DFT results

- Ag₂ICl₂ in #71: r2SCAN+rVV10 Ag–Cl nearest-neighbor distance 2.56 Å, Ag–I nearest-neighbor distance 2.83 Å
- 2H-WSe₂, +2.25% (0001) biaxial strain: GFN1-xTB (tight binding) softest optical mode frequency at q = 0 (negative if unstable) 21.21 cm^-1
- Pd(111) on top of Li₃PO₄(110): r2SCAN+rVV10 (remark: this method failed a lab check: a work of adhesion's change between two substrates) interfacial cleavage energy 0.65 J/m², work of adhesion Wad (at most 2γ_metal) 0.65 J/m², equilibrium wetting angle θeq 131 degrees
- Ga6Sn in P4/nbm, (100) surface, 8.6 Å film: WC (remark: doubtful: it includes the strain energy of another functional's geometry) surface energy γ 0.67 J/m²
- V3InSb5 in P6/mmm: r2SCAN+rVV10 net μ_spin (SOC) 0.50 μB per formula unit
- BaCuScS₃ in #63: r²SCAN elastic constant C44 25.0 GPa, elastic constant C55 38.8 GPa, elastic constant C66 48.3 GPa
- HfO2 in Pca21, B on O's site, site 4a at 0.13 0.43 0.36, in the growth that favours it most: r2SCAN with HSE06 band edges (remark: further charges may be stable) formation energy (charge -3, Fermi level at VBM) 18.47 eV
- Cu₉O₂(PO₄)₄(OH)₂ (001) in #2, outermost layer O (out of CuO), subsurface CuO, P (out of OP), a half-occupied layer of O, a half-occupied layer of O, O (out of OP), H, Cu, Cu (out of CuO) and O: r²SCAN surface energy γ 0.72 J/m²